First-principles data

Ca$_{2}$FeNbO$_{6}$ (P2$_{1}$/c, monoclinic); r2SCAN+U; E$_{f}$ -2.94 eV per atom
indium monosulfide (C2/m, monoclinic); r2SCAN+rVV10; E$_{f}$ -0.70 eV per atom [experiment: InS (Pnnm): formation enthalpy = -138.1 kJ/mol (298.15 K)]
Ti$_{3}$Nb$_{2}$C$_{4}$ (C2/m, monoclinic); MS-B86bl (remark: doubtful: it includes the strain energy of another functional's geometry); E$_{f}$ -0.81 eV per atom
Ru$_{8}$Si (I4/mmm, tetragonal); MACE-MPA-0 (machine-learned potential); E$_{f}$ 0.01 eV per atom
FeB-type YNi (Pnma); optB86b-vdW; E$_{f}$ -0.47 eV per atom
Y$_{2}$Pd$_{4}$AlGe$_{3}$ (P$\bar{4}$m2, tetragonal); DFT (r2SCAN); E$_{f}$ -0.87 eV per atom
Mg$_{2}$Ga$_{2}$S$_{5}$, 2D sheet; MACE-MPA-0 (machine-learned potential) (remark: doubtful: it includes the strain energy of another functional's geometry); E$_{f}$ -1.01 eV per atom
GaBiTe$_{2}$ (R$\bar{3}$m, rhombohedral); AM05; E$_{f}$ -0.20 eV per atom